| crystal | space group | theory | result |
|---|---|---|---|
| ZrI2 | R3m | r²SCAN+rVV10 | smallest principal value of the conduction-band effective mass tensor 0.516 m_e; electron effective mass in the heaviest direction 0.634 m_e; DOS effective mass of electrons m_de 1.903 m_e; energy separation to the next conduction band at the CBM 1.11 eV; effective hole mass m_h* along the direction of smallest mass 0.413 m_e; hole effective mass in the heaviest direction 41.474 m_e |
| SnO | Iba2 | r²SCAN+rVV10 | smallest principal value of the conduction-band effective mass tensor 0.26 m_e; electron effective mass in the heaviest direction 2.17 m_e; DOS effective mass of electrons m_de 0.68 m_e; energy separation to the next conduction band at the CBM 0.93 eV; minimum energy separation to the next conduction band for states near the CBM 0.85 eV; effective hole mass m_h* along the direction of smallest mass 0.35 m_e |